Computed values

- monoclinic GeSi₅ (#12): GFN1-xTB (tight binding) conventional cell volume 536.4 Å³, number of atoms in the cell 24
- cubic GaH₃ (#227): DFT (r2SCAN) conventional cell volume (Z = 16) 795.4 Å³
- cubic InS (#225): DFT-PBEsol conventional cell volume 174.0 Å³, number of formula units Z 4
- NbTiGe2 (P2/m): DFT-PBEsol conventional cell volume 64.10 Å³, number of atoms in the cell 4
- SmPt3B (P4mm): DFT (r2SCAN) conventional cell volume 80.70 Å³, number of atoms in the cell 5
- Mo2N (P-31m): hybrid DFT (HSE06) conventional cell volume 107.5 Å³, number of atoms in the cell 9
- rhombohedral Mo₂TaN₃ (#155): rSCAN conventional cell volume (hexagonal axes, 18 atoms) 185.7 Å³
- lithiophilite (MnLiPO₄): r²SCAN+U conventional cell volume 301.3 Å³, number of atoms in the cell 28
- rhombohedral ZrScN₂ (#166): PET-MAD-S 1.6 (machine-learned potential) conventional cell volume (hexagonal axes) 140.6 Å³, number of formula units Z 3, volume per atom 11.71 Å³
- LiMo2O4 (Cc): r²SCAN+U conventional cell volume 333.2 Å³, number of formula units Z 4
- tetragonal Fe₂Nb₂SbAs (#115): DFT (LDA) conventional cell volume (6 atoms) 94.05 Å³
- monoclinic U₂Ca₄O₉ (#9): DFT (r2SCAN) conventional cell volume 888.6 Å³, number of atoms in the cell 60, volume per atom 14.81 Å³
- cubic perovskite TaCsO₃: revTPSS conventional cell volume (Z = 1) 69.97 Å³, volume per atom 13.99 Å³
- rutile-type ZrO2 (P42/mnm): rigid-ion Morse (force field) conventional cell volume (Z = 2) 76.76 Å³
- monoclinic TaNb₂TiO₈ (#6): SevenNet-0 (machine-learned potential) conventional cell volume (12 atoms) 142.5 Å³
- tetragonal Al₄Fe₃Mn (#123): hybrid DFT (HSE06) (remark: doubtful: it relaxed to a cell whose proportions differ from the given one's by over 8%) conventional cell volume 110.3 Å³, number of formula units Z 1
- Na2Ba4Ru2O11 (Amm2): DFT (r2SCAN) conventional cell volume (Z = 2) 579.9 Å³, volume per atom 15.26 Å³
- Cu6IO8Br (Fm-3m): DFT (r2SCAN) conventional cell volume 791.0 Å³, number of atoms in the cell 64, volume per atom 12.36 Å³
- tetragonal NiSi₅P₄ (#82): r²SCAN+rVV10 conventional cell volume 355.2 Å³, number of atoms in the cell 20
- orthorhombic CuRh₄₈W₁₅ (#42): DFT (r2SCAN) conventional cell volume 3584 Å³, number of formula units Z 4
- rhombohedral AmSc₆O₁₂ (#148): DFT (r2SCAN) conventional cell volume (hexagonal axes) 670.9 Å³, number of atoms in the cell 57
- orthorhombic Ga₈Cu₃Lu₃ (#71): DFT (r2SCAN) conventional cell volume (28 atoms) 467.3 Å³, volume per atom 16.69 Å³
- NbMoWReSe8 (Pmm2): r²SCAN+D3(BJ) conventional cell volume 246.3 Å³, number of formula units Z 1
- monoclinic GdSb₃O₉ (#11): DFT (r2SCAN) conventional cell volume 322.4 Å³, number of atoms in the cell 26, volume per atom 12.40 Å³